cubic magnesium in Fm-3m by r2SCAN+D4 → volume of the conventional unit cell 90.06 Å³, number of atoms in the cell 4
InCoF6 in R-3 by MACE-MPA-0 (machine-learned potential) → cell volume V (hexagonal axes) 366.8 Å³, number of formula units Z 3, volume per atom 15.28 Å³
tetragonal UPd2Si2 in I4/mmm by DFT-PBEsol → unit cell volume 163.6 Å³, number of formula units Z 2
orthorhombic SmNb2N4 in Cmcm by DFT (r2SCAN) → unit cell volume 336.8 Å³, number of formula units Z 4
monoclinic RhTa3O8 in P2/m by vdW-DF2 → volume of the conventional unit cell 152.5 Å³, number of atoms in the cell 12
tetragonal Mn7Cr in I4/mmm by MACE-MPA-0 (machine-learned potential) → unit-cell volume 179.7 Å³, number of atoms in the cell 16
D023 Pd3In by DFT (r2SCAN) → cell volume (Z = 4) 255.5 Å³, volume per atom 15.97 Å³
tetragonal CoAg7 in I4/mmm by MACE-MPA-0 (machine-learned potential) (remark: not the ground state) → unit cell volume 275.3 Å³, number of formula units Z 2
Y3Ir3Al in Cmcm by DFT (r2SCAN) → unit-cell volume (28 atoms) 577.6 Å³, volume per atom 20.63 Å³
monoclinic MoV3Se8 in C2/m by DFT-PBEsol → conventional cell volume (Z = 2) 442.3 Å³
orthorhombic Sc3InAl2N6 in Amm2 by PET-MAD-S 1.6 (machine-learned potential) → unit-cell volume 297.9 Å³, number of atoms in the cell 24
K2Na2Cd4BiAs3 in I4mm by DFT-PBEsol → volume of the unit cell 642.2 Å³, number of atoms in the cell 24
half-Heusler hafnium nickel tin by r2SCANh → unit-cell volume 223.0 Å³, number of atoms in the cell 12
monoclinic V3Sn2O9 in Cc by PBE+U → conventional cell volume (Z = 4) 826.0 Å³
orthorhombic ordered In0.5Ga0.5P0.5As0.5 in Pmm2 by DFT-PBEsol → conventional cell volume 287.5 Å³, number of atoms in the cell 12
monoclinic SrMnCl4 in P2/m by DFT (LDA) → unit cell volume (Z = 1) 146.0 Å³, volume per atom 24.33 Å³